DFT results

Crystal; Symmetry; Case; Theory; Remark; Result
NbSe2Br2; P-1; -; SevenNet-l3i5+D3(BJ) (machine-learned potential); -; lowest optical phonon at the zone centre (negative if imaginary) 57.70 cm⁻¹
bismuth copper oxyselenide; P4/nmm; magnesium-for-copper substitution (Mg_Cu), in the growth that favours it most; r²SCAN with HSE06 band edges; -; formation energy with Fermi level in mid gap 1.98 eV
HZO; P21; -; r²SCAN; -; "energy above hull 19 meV/atom; cohesive energy 7.66 eV/atom; density 8.20 g/cm³; formation energy with spin-orbit coupling -3.750 eV/atom"
Si11As8Te81 glass; -; -; r²SCAN+rVV10; a learned potential made the glass; "density 5.283 g/cm³; Young's modulus 18.636 GPa; mean coordination 2.450; mean bond length 2.698 Å; formation energy 0.084 eV/atom"
CaWO4; I41/a; +3% uniaxial strain along [001]; r²SCAN; -; lowest optical phonon at the zone centre (negative if imaginary) 78.67 cm⁻¹
C13H21NO2S2; P21; -; r²SCAN + SOC; -; "valence spin splitting 0.00 meV; conduction spin splitting 0.00 meV"
lead nickel oxide Pb3Ni2O5; Cmmm; -; BEEF-vdW; doubtful; spin polarisation near the Fermi level -27.69 %
Ba2ZnIn3Al4 intermetallic; P-4m2; -; r²SCAN; -; "interband ε2 (0.5 eV) 53; interband ε2 (0.75 eV) 27; interband ε2 (1 eV) 19; interband ε2 (1.25 eV) 17; interband ε2 (1.5 eV) 21; interband ε2 (2 eV) 30"
SrBON; P21/c; at 300 K; r²SCAN; -; "frequency below which heat is carried in 100 nm grains (50%) 62 cm-1; frequency below which heat is carried in 100 nm grains (90%) 164 cm-1"
Ce(H2PO2)3·H2O; P-1; -; r²SCAN+rVV10 shifted to the HSE06 gap; -; "refractive index at 589 nm (at 21° from b) 1.56; refractive index at 589 nm (at 51° from a) 1.58; refractive index at 589 nm (at 44° from a) 1.58"
Ir(001) on SrSnO3(001) (orthorhombic perovskite structure); -; -; r²SCAN+rVV10; this method failed a lab check: a work of adhesion's change between two substrates; "work of separation 2.50 J/m²; work of adhesion (at most twice the metal's surface energy) 2.50 J/m²; contact angle 107 degrees"
calcium silver fluoride CaAgF3; Pnma; -; r²SCAN; -; "mean Bader charge (Ag) 0.76 e; mean Bader charge (Ca) 1.67 e; mean Bader charge (F) -0.81 e"
Cs3TeF8; I-42m; -; r²SCAN; -; magnetic moment 0.00 μB/atom
barium magnesium tin antimonide BaMgSnSb2; Cmc21; -; r²SCAN+rVV10; -; states at the Fermi level 0.083 per eV per atom
CaP2N4; Cc; holes in the valence band; HSE06 + SOC; -; "Seebeck coefficient at 600 K (doping 1e+18 per cm³) 706 μV/K; Seebeck coefficient at 600 K (doping 1e+19 per cm³) 508 μV/K; Seebeck coefficient at 600 K (doping 1e+20 per cm³) 312 μV/K; Seebeck coefficient at 600 K (doping 1e+21 per cm³) 128 μV/K"
clinopyroxene ZnSiO3; C2/c; at 600 K; r²SCAN; -; "frequency below which heat is carried (50%) 111 cm-1; frequency below which heat is carried (90%) 728 cm-1"
lanthanum yttrium tin oxide La2Y4Sn3O2; I4/mmm; -; r²SCAN; -; states at Fermi level with spin-orbit coupling 0.44 per eV per atom
Sn2GePb5; Amm2; -; PET-MAD-S 1.6 (machine-learned potential); -; volume 37.5 Å³/atom
praseodymium rhenium oxide Pr3ReO7; Cmcm; -; r²SCAN; -; "mean Bader charge (Pr) 2.23 e; mean Bader charge (Re) 2.55 e; mean Bader charge (O) -1.32 e"
Ti3Ir2Pd intermetallic; P4/mmm; -; LDA; -; density of states within about 0.4 eV of the Fermi level 1.093 states/eV per atom
rock-salt indium monotelluride; -; -; r²SCAN+rVV10; -; states at the Fermi level 0.45 per eV per atom
MgTiO3(0001)–Pb(111) interface; -; -; r²SCAN+rVV10 with HSE06 band edges; -; electron barrier 1.43 eV
BeAlF5; C2/c; -; HSE06; -; "computed least direct gap 10.72 eV; computed band gap with spin-orbit coupling 10.67 eV"
In4CO4; Cmc21; -; TPSS; doubtful; hole mass (harmonic mean over directions) 0.489 m_e
Sc3Co2Al9 intermetallic; Immm; double counting: fixed, bands: r2scan, kelvin: 600; r²SCAN+DMFT at 600 K with a fixed double counting; -; magnetic ions' share of the states at the poorer edge of the gap by DMFT, taken as 0 if there is no gap or a wide band sets it 0.00 %
Zr6ReOs2; Cmcm; gap: HSE06, wavelength: 365, period: 100, width: 30, height: 150; r²SCAN, with independent particles; -; "film's refractive index n at 365 nm 3.21; film's extinction coefficient k at 365 nm 3.29"
calcium iridium phosphide CaIrP; -; (100) surface slab, about 8 Å thick (on the ordered crystal's own axes), with La for the outermost Ca; HISS; -; density of states within about 0.2 eV of the Fermi level 0.439 states/eV per atom
K4Li4Te3Se; Pm; -; r²SCAN; -; "hole mass (harmonic mean over directions) 0.717 m_e; highest zone-centre vibration of the computed cell 310.9 cm⁻¹; energy of mixing from KLiTe and KLiSe in the Pnma structure 9.197 meV/atom"
CaGa2As2; P63/mmc; holes; r²SCAN + SOC; The undoped crystal's own electrons and holes change the coefficient by 10 μV/K or more up to 10¹⁸ per cm³ at 600 K and up to 10¹⁹ at 900 K, and the second set's often at heavier doping and lower temperature too. Those values hang on the gap, and on giving electrons and holes the same relaxation time. r2SCAN usually makes a gap too narrow. HSE06 gives these bands a gap of 0.47 eV; "highest power factor over relaxation time (600 K) 5.8 ×10¹⁰ W/(m K² s); highest power factor over relaxation time (900 K) 9.7 ×10¹⁰ W/(m K² s)"
CdMgZnSSe2; Cc; -; PBEsol; -; bulk modulus 58 GPa
La2PdPt intermetallic; P21/m; -; r²SCAN; -; "states at the Fermi level per eV per atom of its element (La 5d) 0.91; states at the Fermi level per eV per atom of its element (La 4f) 0.091; states at the Fermi level per eV per atom of its element (Pd 4d) 0.10; states at the Fermi level per eV per atom of its element (Pt 5d) 0.11"
SrCuCmSe3; Cmcm; -; r²SCAN+rVV10; -; net moment 0.00 μB per formula unit